DFT-PBE run on Fe2Si (space group P6_3/mmc) finished: volume of the unit cell = 68.55 Å³, number of atoms in the cell = 6, volume per atom = 11.43 Å³
hybrid DFT (HSE06) run on NbW4PtAl2 (space group Pm) finished: volume of the unit cell (8 atoms) = 124.5 Å³
DFT (LDA) run on Ca3P2 (space group P-3m1) finished: volume of the unit cell = 120.6 Å³, number of atoms in the cell = 5
DFT (r2SCAN) run on MnNi3 (space group P6_3/mmc) (remark: doubtful) finished: volume of the unit cell = 90.12 Å³, number of atoms in the cell = 8, volume per atom = 11.27 Å³
DFT (r2SCAN) run on PbVO2H (space group P4/mmm) finished: volume of the unit cell = 58.34 Å³, number of formula units Z = 1
DFT (r2SCAN) run on K2Ca(CO3)2 (space group R-3m) finished: volume of the unit cell (hexagonal axes) = 451.1 Å³, number of atoms in the cell = 33
DFT (r2SCAN) run on MgZn7O8 (space group Cm) finished: volume of the unit cell = 377.9 Å³, number of formula units Z = 2
DFT (LDA) run on LuNiSi3 (space group Cmmm) finished: volume of the unit cell = 300.2 Å³, number of atoms in the cell = 20